DFT results

Q: What does DFT-r2SCAN give for La₂RhPdP₂O₂ (P4̄m2, no. 115)?
A: The states at the Fermi level per eV per atom of its element (La 5d) is 0.15, the states at the Fermi level per eV per atom of its element (La 4f) is 0.044, the states at the Fermi level per eV per atom of its element (Rh 4d) is 0.82, the states at the Fermi level per eV per atom of its element (Pd 4d) is 0.40, the states at the Fermi level per eV per atom of its element (P 3p) is 0.50 and the states at the Fermi level per eV per atom of its element (O 2p) is 0.029.